DFT results

We ran HSE06 on Ga3InP4 (Pm) (under 1.5 GPa) and found that its longest distance from In to its first shell of neighbours is 2.520 Å and its change in volume is -1.757 %.